| crystal | symmetry | functional | remark | result |
|---|---|---|---|---|
| CdLa₂O₂ | Fmmm, no. 69 | HSE06 | - | conventional cell volume (Z = 4) 458.6 Å³ |
| HTe₂V | R3m, no. 160 | rVV10 | - | unit-cell volume (hexagonal axes, 12 atoms) 233.0 Å³ |
| ClCsO₃ | R3m, no. 160 | WC | - | unit-cell volume (hexagonal axes, 15 atoms) 281.3 Å³ |
| Al₃As₆Ga₄N | R3m, no. 160 | HSE06 | - | conventional cell volume (hexagonal axes) 884.3 Å³; number of atoms in the cell 42; volume per atom 21.06 Å³ |
| CuInTe2 | I-42d | PBEsol | - | conventional cell volume (16 atoms) 473.7 Å³ |
| Sc₆SeTe | Amm2, no. 38 | HSE06 | - | volume of the unit cell 359.5 Å³; number of formula units Z 2 |
| Mg₆O₈Sn | Fm3̄m, no. 225 | HSE06 | - | unit cell volume (60 atoms) 620.4 Å³ |
| InN₅TiZr₂ | Cm, no. 8 | r²SCAN | - | volume of the conventional unit cell 2193 Å³; number of formula units Z 16; volume per atom 15.23 Å³ |
| LaAuSb2 | P4/nmm | PBE | - | cell volume 212.7 Å³; number of atoms in the cell 8 |
| Ti5MoPt2 | I4/mmm | r²SCAN | - | volume of the unit cell (Z = 2) 254.2 Å³ |
| Au₂HgO₄ | I4₁/a, no. 88 | r²SCAN | - | volume of the unit cell 370.7 Å³; number of formula units Z 4 |
| Zr2TiPtSi4 | Pm | PBE | - | unit cell volume (Z = 1) 130.4 Å³ |
| Nb2NiAl3 | R-3m | HSE06 | - | conventional cell volume (hexagonal axes, 18 atoms) 265.3 Å³ |
| Ag₄Ga₄SSe₇ | P1, no. 1 | r²SCAN | - | cell volume (16 atoms) 392.0 Å³; volume per atom 24.50 Å³ |
| B₄MnNb | Pmmm, no. 47 | MACE-MPA-0 (machine-learned potential) | - | unit cell volume 52.28 Å³; number of formula units Z 1 |
| BaKLaS₃ | Cmcm, no. 63 | PBEsol | doubtful: the cell's symmetry or starting geometry may have kept it from a lower structure | volume of the unit cell 1238 Å³; number of formula units Z 4; volume per atom 51.60 Å³ |
| NbSe₄Te₄W₃ | Pm, no. 6 | PBE+D3(BJ) | - | cell volume (12 atoms) 268.1 Å³; volume per atom 22.34 Å³ |
| Co₃Ni | Imm2, no. 44 | PBEsol | - | conventional cell volume (Z = 2) 82.77 Å³; volume per atom 10.35 Å³ |
| As₂Be₅Si | I4̄m2, no. 119 | r²SCAN | - | cell volume 221.6 Å³; number of atoms in the cell 16 |
| YHfPtPd | F-43m | HSE06 | - | unit-cell volume 315.4 Å³; number of formula units Z 4 |
| HgSSeZn | R3m, no. 160 | HSE06+D3 | - | cell volume V (hexagonal axes) 281.8 Å³; number of atoms in the cell 12; volume per atom 23.48 Å³ |
| MoSSe | P3̄m1, no. 164 | PBE+D3(BJ) | - | conventional cell volume (6 atoms) 110.9 Å³ |
| quartz-type GeO₂ | - | MACE-MPA-0 (machine-learned potential) | - | unit cell volume (Z = 3) 129.3 Å³ |
| TeZr₃ | P4/mmm, no. 123 | r²SCAN | - | unit cell volume (4 atoms) 90.13 Å³ |